Simulation summary

| crystal | functional | remark | vibrational entropy at 300 K [k_B per atom] | zero-point energy [meV/atom] |
|---|---|---|---|---|
| amorphous Hf42Si24Zr23Al11 oxide | r2SCAN+rVV10 | a learned potential made the glass | 2.14 | 78.8 |
| Ga₀.₁₇Sb₀.₁₅Te₀.₆₂Se₀.₀₆ glass | r2SCAN+rVV10 | a learned potential made the glass | 5.70 | 19.6 |
| Hf₀.₅₆Ta₀.₃₄Ba₀.₁O₂.₀₇ glass | r2SCAN+rVV10 | a learned potential made the glass | 2.54 | 67.6 |
| Fe₀.₈₂Nb₀.₁₈ glass | DFT-r2SCAN | a learned potential made the glass | 3.70 | 34.9 |
| Fe₀.₅₆Cr₀.₁₈B₀.₂₆ glass | DFT-r2SCAN | a learned potential made the glass | 2.79 | 53.5 |
| glassy GeTeSeS (atomic ratio Ge:Te:Se:S = 14:16:23:47) | r2SCAN+rVV10 | a learned potential made the glass | 4.51 | 33.9 |
| B₀.₂₈C₀.₇₂ glass (2.901 g/cm3) | r2SCAN+rVV10 | a learned potential made the glass | 0.603 | 153 |
| C-H-B glass (19 at.% H and 7 at.% B, balance C, 2.886 g/cm3) | r2SCAN+rVV10 | a learned potential made the glass; the glass is under strong stress | 0.411 | 201 |
| Hf₀.₈₃Lu₀.₁₇O₁.₉₂ glass | r2SCAN+rVV10 | a learned potential made the glass | 2.51 | 66.0 |
| Sb₀.₃₄P₀.₁₄Te₀.₅₂ glass | r2SCAN+rVV10 | a learned potential made the glass | 5.68 | 21.4 |
| amorphous Al34Ge31Si30Sr5 oxide | r2SCAN+rVV10 | a learned potential made the glass | 1.94 | 89.8 |
| Ga₀.₂₇Si₀.₁₉Sb₀.₀₈Te₀.₄₆ glass | r2SCAN+rVV10 | a learned potential made the glass | 4.82 | 28.4 |
| Si₀.₄₃Se₀.₅₇ glass | r2SCAN+rVV10 | a learned potential made the glass | 3.88 | 42.4 |
| Sn₀.₃₇In₀.₃₁Si₀.₂₃Hf₀.₀₉O₁.₈₅ glass | r2SCAN+rVV10 | a learned potential made the glass | 2.31 | 74.7 |
| In–Ge–Te glass (20 at.% In, 20 at.% Ge and 60 at.% Te) | r2SCAN+rVV10 | a learned potential made the glass | 5.71 | 19.3 |
| amorphous As38Sb23Te39 | r2SCAN+rVV10 | a learned potential made the glass | 5.53 | 21.0 |